[r2SCAN] CsHgAlSe₃ [P2₁/c]: unit cell volume (Z = 4) = 812.4 Å³, volume per atom = 33.85 Å³
[r2SCAN] NaOsSiO₅ [C2/c]: unit cell volume = 369.0 Å³, number of formula units Z = 4
[r2SCAN+D4] YbI₂ [Pnnm]: conventional cell volume = 237.5 Å³, number of atoms in the cell = 6
[HSE06+D3(BJ)] Ti₂SiPTe₂ [P4̄m2]: unit cell volume (Z = 1) = 109.6 Å³, volume per atom = 18.27 Å³
[PBEsol] Pb₂STe [P4/mmm]: conventional cell volume = 119.0 Å³, number of formula units Z = 1, volume per atom = 29.76 Å³
[r2SCAN] Y₁₄ScIn [P4/mmm]: unit cell volume = 509.4 Å³, number of atoms in the cell = 16, volume per atom = 31.84 Å³
[r2SCAN] TiTa5 [C2/m]: cell volume V (Z = 2) = 214.6 Å³
[r2SCAN] RbMnTe₂ [I4̄m2]: unit cell volume (8 atoms) = 284.2 Å³, volume per atom = 35.53 Å³
[r2SCAN+rVV10] In₃Al₃N₅P [P3m1]: unit-cell volume = 172.1 Å³, number of formula units Z = 1
[r2SCAN] In3PSb2 [I4/mmm]: cell volume V (12 atoms) = 310.9 Å³
[optPBE-vdW] LuScIn₂ [P4/mmm]: volume of the conventional unit cell (4 atoms) = 95.81 Å³
[r2SCAN+rVV10] YAuS₂ [R3̄m]: unit cell volume (hexagonal axes) = 315.2 Å³, number of atoms in the cell = 12, volume per atom = 26.27 Å³
[PBEsol] TiNbAl₆ [C2/m]: cell volume V (16 atoms) = 249.9 Å³, volume per atom = 15.62 Å³
[PET-OMat-S (machine-learned potential)] Cu₄GaVO₈ [I4̄m2]: volume of the conventional unit cell (Z = 2) = 325.1 Å³
[PBEsol] Sc₄BiTe₂Se [I4/mmm]: cell volume V = 381.2 Å³, number of formula units Z = 2
[rVV10] C₂₀H₁₀Cl₈O₄ [P1̄]: unit cell volume = 531.7 Å³, number of formula units Z = 1
[r2SCAN] La₂Au₁₅Sn₂ [R3̄m]: unit cell volume (hexagonal axes) = 1164 Å³, number of formula units Z = 3, volume per atom = 20.42 Å³
[r2SCAN] Nb₅W₄ [I4/mmm]: conventional cell volume (18 atoms) = 305.3 Å³
[r2SCAN] ZrNi₄Ag [F4̄3m]: cell volume = 311.8 Å³, number of formula units Z = 4, volume per atom = 12.99 Å³
[MS-B86bl] Pd3Sn [Pmmn]: volume of the conventional unit cell = 126.9 Å³, number of atoms in the cell = 8
[r2SCAN0] tellurobismuthite (Bi₂Te₃): cell volume (hexagonal axes) = 540.9 Å³, number of atoms in the cell = 15, volume per atom = 36.06 Å³
[HSE06] La₂Os₄Ga₃CuC₂ [I4mm]: cell volume = 380.6 Å³, number of atoms in the cell = 24
[EAM (force field)] FeCo₂Al₃ [I4/mmm]: conventional cell volume (24 atoms) = 315.3 Å³
[PBEsol] Al₄BAs₅ [R3m]: cell volume (hexagonal axes, 30 atoms) = 630.9 Å³